Simulation summary

| crystal | symmetry | measured | theory | incompressibility [GPa] |
|---|---|---|---|---|
| HfMnRhCo | F-43m | - | r2SCAN meta-GGA | 172 |
| Nb$_2$Mn$_3$Ir | P6$_3$/mmc | - | r2SCAN meta-GGA | 164 |
| CaLaFe2O6 | Pmn21 | - | r2SCAN+U | 176 |
| FrP$_3$O$_8$ | P-3 | - | r2SCAN meta-GGA | 52 |
| NiGaGe | R-3m | - | r2SCAN meta-GGA | 120 |
| MgCrV(PO$_4$)$_2$F$_2$ | P-1 | - | r2SCAN+U | 105 |
| Co$_4$Pd$_6$Pt$_4$Be | I4/mmm | - | DFT (PBEsol) | 229 |
| D022 ZrAl$_3$ | - | - | PET-OMat-S (machine-learned potential) | 100 |
| wurtzite LiBr | - | LiBr (Fm-3m): bulk modulus = 23.8 GPa | r2SCAN meta-GGA | 21 |
| Zn(NH$_3$)$_2$Se$_4$ | P2$_1$ | - | r2SCAN+rVV10 | 19 |
| ordered TaPdGe$_{0.5}$Si$_{0.5}$ | Pmc2$_1$ | - | PET-OMat-S (machine-learned potential) | 188 |
| Li2Cu5Zn5 | C2/m | - | r2SCAN meta-GGA | 101 |